Computed values

| formula | symmetry | theory | result |
|---|---|---|---|
| Al5P3As2 | R3m | GFN1-xTB (tight binding) | conventional cell volume (hexagonal axes, 30 atoms) 643.7 Å³ |
| tetragonal MnCrGeO6 | P42nm, no. 102 | r2SCAN+U | conventional cell volume (Z = 2) 168.1 Å³ |
| rhombohedral Zn16PdTi15O48 | R3, no. 146 | r2SCANh | conventional cell volume (hexagonal axes) 2460 Å³; number of atoms in the cell 240 |
| monoclinic Hg2WO4 | C2/c, no. 15 | DFT (r2SCAN) | conventional cell volume 458.9 Å³; number of formula units Z 4 |
| CuPt-ordered GaAlAs2 | R3m | DFT (r2SCAN) | conventional cell volume (hexagonal axes) 274.0 Å³; number of atoms in the cell 12; volume per atom 22.83 Å³ |
| tetragonal ordered In0.5Ga0.5S | I4/mcm, no. 140 | DFT (LDA) | conventional cell volume 341.4 Å³; number of atoms in the cell 16; volume per atom 21.33 Å³ |
| tetragonal Ti4TaN4 | I4/m, no. 87 | DFT (r2SCAN) | conventional cell volume (Z = 2) 191.2 Å³ |
| monoclinic SnSSe | C2/m, no. 12 | PBE+D3(BJ) | conventional cell volume 289.5 Å³; number of atoms in the cell 12 |
| BeZn4SeTe4 | Imm2 | DFT (r2SCAN) | conventional cell volume 522.0 Å³; number of formula units Z 2; volume per atom 26.10 Å³ |
| monoclinic Cu2ZnSiS3Te | Cm, no. 8 | DFT (r2SCAN) | conventional cell volume (16 atoms) 317.2 Å³ |
| GeSb2S2Te2 | Imm2 | PET-OMat-S (machine-learned potential) | conventional cell volume 408.6 Å³; number of formula units Z 2; volume per atom 29.19 Å³ |
| tetragonal TiZrSb | I4/mmm, no. 139 | SOGGA | conventional cell volume (12 atoms) 242.0 Å³; volume per atom 20.17 Å³ |
| orthorhombic CoAgGe2 | Pmn21, no. 31 | DFT (PBEsol) | conventional cell volume (8 atoms) 127.1 Å³; volume per atom 15.89 Å³ |
| Pt2In3Al | Cmmm | PET-OMat-S (machine-learned potential) | conventional cell volume 512.4 Å³; number of atoms in the cell 24 |
| rhombohedral Zr2InN | R-3m, no. 166 | rev-vdW-DF2 | conventional cell volume (hexagonal axes, 12 atoms) 211.4 Å³; volume per atom 17.62 Å³ |
| orthorhombic Mg2TaSb3O12 | Cmm2, no. 35 | DFT (r2SCAN) | conventional cell volume 406.4 Å³; number of formula units Z 2 |